beta-NiS by GGA-PBEsol => cell volume (hexagonal axes) 238.0 Å³, number of formula units Z 9
FeNiSi in Pnma by GGA-PBE => cell volume 136.1 Å³, number of formula units Z 4
InAl4Sb5 in Cm by PET-OMat-S+D3(BJ) (machine-learned potential) => cell volume 603.7 Å³, number of formula units Z 2
TiPtS2Se2 in C2/m by rVV10 => cell volume 257.6 Å³, number of atoms in the cell 12, volume per atom 21.46 Å³
C7H17EuO11 in P-1 by r2SCAN+rVV10 => cell volume (Z = 2) 617.0 Å³
NaLuO2 in I41/amd by GGA-PBE => cell volume (16 atoms) 206.4 Å³, volume per atom 12.90 Å³
AlSn2GeC3N in Pm by PET-OMat-S (machine-learned potential) => cell volume 111.6 Å³, number of atoms in the cell 8
RaPtBr2Cl4 in C2 by r²SCAN => cell volume 461.6 Å³, number of atoms in the cell 16
NbRhAl2 in Cmmm by MS-PBEl => cell volume (8 atoms) 119.7 Å³
Ge5Sn3C6 in Cm by PET-MAD-S 1.6 (machine-learned potential) => cell volume (28 atoms) 451.2 Å³, volume per atom 16.11 Å³
NbO(AsO4) in Cc by r²SCAN => cell volume 384.4 Å³, number of formula units Z 4, volume per atom 13.73 Å³
TiNbPd4 in Pmmm by r2SCAN+SOC => cell volume 92.13 Å³, number of formula units Z 1